Calculated properties

LiSrBi$_2$Br in #139 | r²SCAN | cell volume V 587.8 Å³ | number of atoms in the cell 20
Hg$_2$P$_2$Se$_6$ in #15 | r²SCAN | volume of the unit cell (40 atoms) 1079 Å³